Simulation summary

Task: estimate the PET-OMat-S (machine-learned potential) result for tetragonal KMnBi (P4/nmm, no. 129).
Answer: unit cell volume (6 atoms) 197.1 Å³